the strontium oxide (100) [Fm-3m]/bismuth oxytelluride (112) [I4/mmm] heterointerface was studied in r2SCAN+rVV10 with HSE06 band edges, where its valence band step from the substrate to the film equals -1.84 eV.